RbHfAsSe (space group P2$_1$/m, #11) by r²SCAN -> volume 27.3 Å³ per atom